| Compound | Space group | Method | Remark | Result |
|---|---|---|---|---|
| SrSnS₂ | #7 | vdW-DF-cx | - | unit cell volume 209.0 Å³; number of atoms in the cell 8 |
| CrBrCl | P4/nmm | PET-OMat-S (machine-learned potential) | - | unit cell volume 136.6 Å³; number of atoms in the cell 6 |
| Ba4ONF2 | P2/m | r2SCAN meta-GGA | - | conventional cell volume (8 atoms) 175.4 Å³; volume per atom 21.92 Å³ |
| Ge₂Ta₂O₇ | #227 | MACE-MPA-0 (machine-learned potential) | - | unit-cell volume (88 atoms) 1162 Å³; volume per atom 13.21 Å³ |
| CsSbS2 | C2/c | r2SCAN meta-GGA | - | cell volume V 594.7 Å³; number of atoms in the cell 16 |
| MgAg₂Mn₂O₆ | #148 | HSE06 hybrid DFT | - | unit cell volume (hexagonal axes) 381.4 Å³; number of atoms in the cell 33 |
| TiOHCl | #25 | MS2 | doubtful | unit cell volume (Z = 1) 49.94 Å³ |
| BiCl₃ | #62 | r2SCAN+rVV10 | - | unit cell volume 415.5 Å³; number of formula units Z 4; volume per atom 25.97 Å³ |